Formula	Symmetry	Case	Functional	Remark	Result	measured
FrCs3Br4	Cmmm	-	GGA-PBEsol	-	ΔHf -1.88 eV/atom	-
Fr2NaGaP2	Ibam	-	r²SCAN+rVV10	-	calculated direct band gap 1.57 eV; calculated energy gap including spin-orbit interaction 1.54 eV; calculated direct band gap with SOC 1.55 eV	-
YVSe4	I4_1/a	-	HSE	-	calculated Eg 0.92 eV	-
Na2Ag2NpTe4	C2/m	-	HSE	-	calculated direct band gap 0.74 eV	-
DyCo2In(001) surface	Pmma	-	r²SCAN	on (001), nearest to Dy and In	dissociation barrier of adsorbed NH3 (r2SCAN) 1.28 eV; kinetic barrier to dissociative adsorption of NH3 gas with the r2SCAN meta-GGA 0.32 eV; NH3 dissociation TS energy (r2SCAN) 0.32 eV	-
LaTiO2N	I2_12_12_1	-	HSE06+D3	-	calculated Eg 2.34 eV	-
Mg14ZnAl	P4/mmm	-	r²SCAN	-	imaginary part of the dielectric constant due to interband transitions at 0.5 eV 123; imaginary part of the dielectric constant due to interband transitions at 0.75 eV 87; imaginary part of the dielectric constant due to interband transitions at 1 eV 52; imaginary part of the dielectric constant due to interband transitions at 1.25 eV 43; imaginary part of the dielectric constant due to interband transitions at 1.5 eV 21; imaginary part of the dielectric constant due to interband transitions at 2 eV 9.1	-
Hf2RuIr	Cmcm	-	r²SCAN	-	ΔHf -0.91 eV/atom	-
GaAl7N8	Fmm2	neutral Ga-on-Al antisite (site 3 of 4), 64-atom cell, from the pure elements	HSE	-	formation energy E_f 2.35 eV	-
CaSn2F6	P-1	vacant F site (Vac_{F}), 2i site at (0.14, 0.92, 0.4), under the growth conditions most favorable for the defect	r²SCAN+rVV10 with HSE06 band edges	-	formation energy in the +1 charge state with the Fermi level at the valence band maximum -1.38 eV; formation energy in the 0 charge state with the Fermi level at the valence band maximum 1.61 eV; formation energy in the -1 charge state with the Fermi level at the valence band maximum 4.95 eV	-
Sr2PtGa	R3m	-	Meep, on r²SCAN	-	wire-grid polarisation extinction ratio for 248 nm light 10.4 dB; WGP transmittance at 248 nm 37 %	-
MgY3C	Pm-3m	-	GGA-PBEsol	-	lowest zone-centre optic mode frequency (negative when imaginary) 103.8 1/cm	-
AgCu2	-	(11-20) thin film, parent-cubic {211} orientation, with a thickness of about 8 Å	r²SCAN	-	DOS within ~0.2 eV of EF 0.288 states/eV per atom	-
cubic RbH(100) grown on hexagonal WSe2(0001)	-	-	r²SCAN+rVV10	-	work of separation (WoS) 0.267 J m-2; shortest film–substrate distance 3.59 Å; interface dipole potential -0.719 eV	-
Cs3AlAs2	P21/c	(001) surface, ending in Cs over Cs and As	r²SCAN+rVV10	-	surface LUMO depth below the bulk conduction band minimum 0.17 eV; azimuthally averaged tensile surface stress 0.2 N/m	-
CdSiN2	I-42d	calculated at 300 K	r²SCAN	-	phonon frequency at which cumulative κ_lat reaches 50% of the total 62 1/cm; phonon frequency at which cumulative κ_lat reaches 90% of the total 246 1/cm	-
wolframite-type GaTaO4	P2/c	-	MN15-L	doubtful	hole effective mass (harmonic mean over directions) 1.277 mₑ	-
Co2FeSi	Fm-3m	-	PBEsol+DMFT	-	highest long-lived on-site d-electron moment in the paramagnetic (PM) phase 2.521 μ_B; max. instantaneous d moment 2.726 μ_B	-
LiAg2RuF8	P2/m	-	r²SCAN	-	on-site magnetic moment m_Ag 0.19 μ_B; on-site magnetic moment m_Ru 1.39 μ_B	-
BaCdCl4	P4/nbm	-	r²SCAN+rVV10 shifted to the HSE06 gap	-	refractive index extrapolated to infinite wavelength 1.75; ε∞ 3.07; index of refraction at 589 nm 1.78; long-wavelength birefringence 0.017; birefringence Δn at 589 nm 0.019; Abbe value 40	-
CaPdF6	R-3	-	PBE0	-	calculated direct band gap 5.43 eV; calculated density 3.45 g cm⁻³; decomposition energy (negative if stable) -120 meV atom⁻¹	density = 3.8 g/cm³ (LiSbF6 type, direct density measurement)
ZrPd14Ag	P4/mmm	-	r²SCAN	-	electronic DOS at the Fermi energy 1.02 per eV per atom	-
SmBS3	Pna2_1	-	r²SCAN	-	electric field gradient Vzz at B 2.56 ×10²¹ V/m²; B quadrupolar asymmetry parameter ηQ 0.09; B quadrupolar coupling constant CQ (absolute value) 2.51 MHz; highest nuclear quadrupole resonance frequency of boron 1.26 MHz	-
wurtzite InSb	P6_3mc	uniaxial strain ∥ [0001]: +0.75%	r²SCAN	-	average strain perpendicular to the loading direction -0.134 %	-